Q: What does DFT (r2SCAN) give for Ti₂CO (space group I4₁/amd)?
A: The magnetic moment is 0.00 μB/formula unit.

Task: estimate the DFT (r2SCAN) result for Ni₂F₅ (space group C2/c) (remark: other calculations of this phase find no net moment).
Answer: magnetic moment 3.00 μB/formula unit

Task: estimate the DFT-PBEsol result for FeCoB (space group Ima2).
Answer: magnetic moment 2.89 μB/formula unit

Task: estimate the AM05 result for americium phosphide (AmP) (space group Fm3̄m).
Answer: magnetic moment 5.99 μB/formula unit

Q: What does rev-vdW-DF2 give for La2SBr2 (space group R-3m)?
A: The magnetic moment is 0.00 μB/formula unit.

Q: What does DFT (r2SCAN) give for Hf₂CoNi₆ (space group C2/m)?
A: The magnetic moment is 2.30 μB/formula unit.

Task: estimate the DFT-PBE result for VSO₃ (space group Pnma).
Answer: magnetic moment 0.00 μB/formula unit

Task: estimate the DFT-PBE result for NiPd (space group P4/nmm).
Answer: magnetic moment 1.00 μB/formula unit

Q: What does DFT (r2SCAN) give for KSr₂P (space group R3̄m)?
A: The magnetic moment is 0.00 μB/formula unit.

Q: What does DFT (r2SCAN) give for TiOsP (space group P6̄2m)?
A: The magnetic moment is 0.00 μB/formula unit.

Task: estimate the DFT (r2SCAN) result for Na4CaMoO6 (space group Fddd).
Answer: magnetic moment 0.00 μB/formula unit

Q: What does DFT-PBE give for Pr3Co11B4 (space group P6/mmm) (remark: 4f moments left out)?
A: The magnetic moment is 7.33 μB/formula unit.